melilite-type Be<sub>2</sub>Nd<sub>2</sub>SiO<sub>7</sub> by DFT-r2SCAN → ordinary refractive index 1.881, n<sub>c</sub> 1.841
monoclinic AlGa<sub>3</sub>N<sub>4</sub> (Pm, no. 6), C replacing N (CN), on the 1a site, fractional coordinates 0.88, 0, 0.67 by r2SCAN with HSE06 band edges → number of singly occupied orbitals in the +1 charge state 2, number of singly occupied orbitals in the 0 charge state 1, number of singly occupied orbitals in the -1 charge state 0.00
monoclinic SrSb<sub>5</sub> (C2/m, no. 12) by r2SCAN+rVV10 → imaginary part of the dielectric constant due to interband transitions at 3 eV 9.3, imaginary part of the dielectric constant due to interband transitions at 5 eV 6.3
benitoite-type BaSi<sub>4</sub>O<sub>9</sub>, vacancy on the Si sublattice (VSi), 6k position, fractional coordinates 0.45, 0.03, 0.25 by r2SCAN with HSE06 band edges → number of singly occupied orbitals in the +2 charge state 0.00, number of singly occupied orbitals in the +1 charge state 1, number of singly occupied orbitals in the 0 charge state 2, number of singly occupied orbitals in the -1 charge state 1, number of singly occupied orbitals in the -2 charge state 0.00, number of singly occupied orbitals in the -4 charge state 0.00
orthorhombic RuSeS (Fdd2, no. 43) by DFT-r2SCAN → atomic volume 16.9 Å3/atom
CaAsO2Br (P21/m) by DFT-r2SCAN → hull distance 29 meV atom⁻¹, energy of cohesion 4.44 eV per atom, volumetric mass density 3.98 g cm⁻³
rhombohedral B<sub>6</sub>P (R-3m, no. 166) by DFT-r2SCAN → hole polaron coupling constant α 0.054, Fröhlich coupling constant α<sub>e</sub> 0.046
rhombohedral AuPt<sub>3</sub>Sc<sub>4</sub> (R-3m, no. 166) by DFT-r2SCAN → real dielectric function ε<sub>1</sub>(633 nm) -5.8, imaginary dielectric function ε<sub>2</sub>(633 nm) 5.7
h-BN (P63/mmc), interstitial H by DFT-r2SCAN → metastable ε(1+/0) − E<sub>v</sub> 2.90 eV, metastable ε(0/1−) − E<sub>v</sub> 2.02 eV
Ho3PON4 (I4/mcm), (101) surface, ending in half a plane of ON2 over Ho, N, HoP, N, Ho, ON2 and Ho by DFT-r2SCAN (remark: 4f levels left out) → mean of the two principal surface stresses (tension positive) 1.6 N/m
amorphous SiN<sub>1.333</sub>, H replacing N (HN) by DFT-HSE06 (remark: this method missed its lab check in oxides; a learned potential made the glass; only 2 of 6 sites gave a value) → standard deviation of the vertical -1 → 0 trap level above the valence band edge, taken over sites 0.30 eV
trigonal Al<sub>2</sub>CrZr<sub>3</sub>C<sub>2</sub> (P3m1, no. 156), same cell size and shape as Ta<sub>3</sub>CrAl<sub>2</sub>C<sub>2</sub> by HSEsol → calculated band gap 0.00 eV
orthorhombic AgCsF<sub>4</sub> (Cmc2<sub>1</sub>, no. 36) by DFT-HSE06 → calculated minimum direct energy gap 3.91 eV, bandgap calculated with spin–orbit coupling (SOC) 3.88 eV
RbSmSe<sub>2</sub>(10-14) with a ZrSi(111) overlayer by r2SCAN+rVV10 → shortest interatomic distance across the interface 2.79 Å, dipole potential step across the interface 0.885 eV
monoclinic CrSeS (P2<sub>1</sub>/m, no. 11) by r2SCAN+rVV10 → plasma frequency 3.05 eV, root-mean-square Fermi velocity 3.64 ×10⁵ m/s, ρλ 20.6 ×10⁻¹⁶ Ω m², minimum plasma frequency 2.63 eV, largest principal value of ω<sub>p</sub> 3.67 eV, best-axis ρλ 14.5 ×10⁻¹⁶ Ω m²
trigonal TiCaTeO<sub>6</sub> (P-31c, no. 163), electron transport by HSE06 + SOC → Seebeck coefficient α for a doping density of 1e+18/cm³ at 600 K -654 μV/K, Seebeck coefficient α for a doping density of 1e+19/cm³ at 600 K -456 μV/K, Seebeck coefficient α for a doping density of 1e+20/cm³ at 600 K -261 μV/K, Seebeck coefficient α for a doping density of 1e+21/cm³ at 600 K -81 μV/K
tetragonal Sn<sub>4</sub>Ir<sub>3</sub>RhLa<sub>2</sub> (P-4m2, no. 115) by DFT-r2SCAN → real dielectric function ε<sub>1</sub>(633 nm) 1.0, imaginary dielectric function ε<sub>2</sub>(633 nm) 15
cubic Cu<sub>3</sub>Ta (Fm-3m, no. 225) by DFT-PBEsol → min. optical phonon freq. at Γ (imag. as negative) 158.6 cm^-1
triclinic Be<sub>2</sub>(BO<sub>3</sub>)(OH)·H<sub>2</sub>O (P1, no. 1) by r2SCAN+rVV10 → specific isochoric heat capacity c<sub>v</sub> at T = 298 K 1.09 kJ/(kg K)
hexagonal CoMnAs (P-62m, no. 189) by DFT-r2SCAN → perceptual lightness L* 77, a* value 0.00, b* 0.00, colour coordinate C* (CIELAB) 1
AlAsP (P fraction 0.5625)–AlGaAs (Al fraction 0.4375) heterointerface on GaAs<sub>0.8125</sub>P<sub>0.1875</sub>(001) by HSE06 + SOC → conduction-band offset (second layer minus the first layer) 0.505 eV, valence-band offset (first layer minus the second layer) -0.589 eV, calculated bandgap of the first layer 1.969 eV, calculated bandgap of the second layer 1.884 eV
orthorhombic In<sub>4</sub>Au<sub>4</sub>Ca<sub>3</sub> (Immm, no. 71) by DFT-r2SCAN → electric field gradient V<sub>zz</sub> at In -5.75 ×10²¹ V/m², indium electric field gradient (EFG) asymmetry parameter 0.91, magnitude of the In quadrupole coupling constant 107 MHz, position of the highest-frequency peak in the indium NQR spectrum 16.6 MHz
In<sub>0.25</sub>Al<sub>0.3125</sub>Ga<sub>0.4375</sub>N–AlGaN (Al fraction 0.125) heterointerface on GaN(0001) by HSE06 + SOC → conduction-band offset (second layer minus the first layer) 0.463 eV, calculated bandgap of the first layer 2.904 eV, calculated bandgap of the second layer 3.466 eV
amorphous Si62B28Ca10 oxynitride with 58% N by r2SCAN+rVV10 (remark: a learned potential made the glass) → isochoric specific heat capacity from harmonic phonons at 500 K 1.00 kJ/(kg K), isochoric specific heat capacity from harmonic phonons at 600 K 1.08 kJ/(kg K)
hexagonal Al<sub>3</sub>NiIr<sub>2</sub>Ti<sub>3</sub> (P-62m, no. 189), (0001) in-plane biaxial strain of +4.5% by DFT (LDA) → atomic volume 14.9 Å3/atom
MnTi2Te6 (P-3m1) by r2SCAN+rVV10 → atomic volume 27.2 Å3/atom
monoclinic Y<sub>2</sub>GeO<sub>5</sub> (C2/c, no. 15), 600 K by DFT-r2SCAN → intragrain lattice thermal conductivity along a for a grain size of 100 nm 1.8 W/m·K, κ<sub>L</sub> along b in a single 100 nm grain 1.8 W/m·K, lattice contribution to the thermal conductivity along c within one grain of size 100 nm 1.7 W/m·K
triclinic Sn<sub>2</sub>K<sub>2</sub>TeSe<sub>5</sub> (P1, no. 1) by DFT-r2SCAN → min. optical phonon freq. at Γ (imag. as negative) 40.25 cm^-1, average ε<sub>∞</sub> 5.892, isotropically averaged refractive index n(λ → ∞) 2.427
triclinic NbSbF<sub>10</sub> (P-1, no. 2), (001) surface plane, F-terminated, with F and F beneath by r2SCAN+rVV10 → mean of the two principal surface stresses (tension positive) 0.0 N/m
trigonal Sn<sub>3</sub>In<sub>3</sub>Li<sub>2</sub> (P-3m1, no. 164), (10-10) surface plane by DFT-r2SCAN → work function φ 3.95 eV
rhombohedral Mn<sub>3</sub>FeP<sub>6</sub>O<sub>24</sub> (R3, no. 146) by r2SCAN+U → magnetization M 0.32 μB/atom
Zn2GeSe4 (I-4) by DFT-HSE06 → calculated band gap 2.02 eV